DFT results

Compound	Space group	System	Functional	Computed bandgap [eV]
ScInC3N6	Cm	on the lattice of YScC3N6	HSE06	2.65